We ran PBEsol on VHfN2F2 (Pm, monoclinic) and found that its unit cell volume is 73.00 Å³ and its number of formula units Z is 1.
We ran PBEsol on SnNb3C (Cmcm, orthorhombic) and found that its unit cell volume is 317.8 Å³ and its number of formula units Z is 4.